r2SCAN meta-GGA predicts that Ti(SeO3)2 (P2_1/c, No. 14) has a vibrational entropy (50 K) of 19.8 J/(mol K), a vibrational entropy (100 K) of 56.7 J/(mol K), a vibrational entropy (200 K) of 129.6 J/(mol K), a vibrational entropy (298 K) of 189.9 J/(mol K), a vibrational entropy (600 K) of 322.2 J/(mol K) and a vibrational entropy (1000 K) of 431.1 J/(mol K).

r2SCAN meta-GGA predicts that YHf4Ru5 (P4/mmm) has an energy above hull of 0.0 meV/atom, a cohesive energy of 6.88 eV/atom, a states at Fermi level of 0.22 per eV per atom, an unenhanced Sommerfeld coefficient of 5.3 mJ/(mol K²), a density of 12.49 g/cm³ and a formation energy with spin-orbit coupling of -0.777 eV/atom.

r2SCAN meta-GGA gives Cu2HgSiS4 (I-42m, No. 121) a volume at 300 K of 19.42 Å³/atom, a density at 300 K of 5.17 g/cm³, a static bulk modulus of 81 GPa, a bulk modulus at 0 K of 78 GPa, a bulk modulus at 300 K of 77 GPa and a heat capacity at constant pressure at 300 K of 180.0 J/(mol K). When Cu2HgSiS4 (orthorhombic, Pmn21) is measured, the density is 5.2271 g/cm³ (X-ray density).

r2SCAN meta-GGA gives CaLaCuGe3 (Fmmm, No. 69) an energy above hull of 2 meV/atom, a cohesive energy of 4.30 eV/atom, a states at Fermi level of 0.39 per eV per atom, an unenhanced Sommerfeld coefficient of 5.58 mJ/(mol K²) and a density of 5.78 g/cm³.

r2SCAN+U predicts that chromium arsenate (CrAsO4) (Imma, No. 74) has a vibrational entropy (50 K) of 4.2 J/(mol K), a vibrational entropy (100 K) of 19.2 J/(mol K), a vibrational entropy (200 K) of 58.8 J/(mol K), a vibrational entropy (298 K) of 95.4 J/(mol K), a vibrational entropy (600 K) of 180.0 J/(mol K) and a vibrational entropy (1000 K) of 250.8 J/(mol K).

r2SCAN meta-GGA predicts that Y2NiAuGa4 (Amm2, No. 38) has an energy above hull of 49 meV/atom, a cohesive energy of 4.16 eV/atom, a states at Fermi level of 0.23 per eV per atom, an unenhanced Sommerfeld coefficient of 4.40 mJ/(mol K²), a density of 8.21 g/cm³ and a formation energy with spin-orbit coupling of -0.708 eV/atom.

r2SCAN meta-GGA gives Co5Ni4Pt4 (I4/m, No. 87) an energy above hull of 36 meV/atom, a cohesive energy of 5.08 eV/atom, a states at Fermi level of 0.88 per eV per atom, an unenhanced Sommerfeld coefficient of 26.9 mJ/(mol K²), a density of 13.61 g/cm³ and a formation energy with spin-orbit coupling of -0.080 eV/atom.

r2SCAN+rVV10 predicts that amorphous 75HfO2-21.2Y2O3-3.8Nb2O5 (mol%) (remark: a learned potential made the glass) has a vibrational entropy at 300 K of 2.49 k_B per atom and a zero-point energy of 65.0 meV/atom.

r2SCAN meta-GGA gives YNi2Al2 (P4/nmm, No. 129) an energy above hull of 56 meV/atom, a cohesive energy of 4.71 eV/atom, a states at Fermi level of 0.74 per eV per atom, an unenhanced Sommerfeld coefficient of 8.70 mJ/(mol K²) and a density of 5.32 g/cm³.

r2SCAN, harmonic, at constant volume gives Sc7GeS5 (Cmcm, No. 63) a harmonic heat capacity at 298 K by r2SCAN of 292 J/(mol K).

r2SCAN meta-GGA predicts that CuSn with 3 of 10 Cu atoms replaced by Pd has a volume change on forming from the elements of -4.79 %, a heat of formation of -0.212 eV/atom and an energy above competing phases of -0.0032 eV/atom.

r2SCAN+rVV10 gives Tl5Cd3Cl12 (P-62m, No. 189) an energy above hull of 46 meV/atom, a cohesive energy of 2.85 eV/atom, a states at Fermi level of 0.26 per eV per atom, an unenhanced Sommerfeld coefficient of 12.0 mJ/(mol K²), a density of 5.48 g/cm³ and a formation energy with spin-orbit coupling of -1.231 eV/atom.